ScNiGa₃ in Pnma, No. 62 by r2SCAN → interband part of Im ε(ω) at a photon energy of 0.5 eV 76, interband part of Im ε(ω) at a photon energy of 0.75 eV 43, interband part of Im ε(ω) at a photon energy of 1 eV 30, interband part of Im ε(ω) at a photon energy of 1.25 eV 25, interband part of Im ε(ω) at a photon energy of 1.5 eV 24, interband part of Im ε(ω) at a photon energy of 2 eV 19
MoRh₂Al₈ in Immm, No. 71 by r2SCAN → ħω_p 2.95 eV, rms Fermi velocity ⟨v_F²⟩^(1/2) 5.87 ×10⁵ m/s, interconnect figure of merit ρλ 35.1 ×10⁻¹⁶ Ω m², lowest Drude plasma frequency 1.52 eV, ħω_p (max) 4.34 eV, best-axis ρλ 16.9 ×10⁻¹⁶ Ω m²
Ba2CaPt7B2 in R-3m by r2SCAN → average volume per atom 17.9 Å3/atom
Zr₂N in R-3m, No. 166 by r2SCAN → energy width ΔE of the hyperbolic window 0.00 eV, avg. Im ε_inter for λ from 800 to 2500 nm 31
MgLaCuP2 in Cm by RS-DDH+SOC → theoretical band-gap energy 0.98 eV
Ca₂HfTaN₄ in P2/m, No. 10 by r2SCAN → enthalpy of formation -1.63 eV/atom
YScPd in P31m, No. 157, Ta on the Sc site, 1 out of 9 by r2SCAN+SOC → electronic density of states near the Fermi level (within about 0.4 eV) 0.943 states/eV per atom
Na₃ErBi₂Se₆ in C2/m, No. 12 by r2SCAN+rVV10 → dNN(Er–Se) 2.85 Å, dNN(Bi–Se) 2.93 Å, dNN(Na–Se) 2.98 Å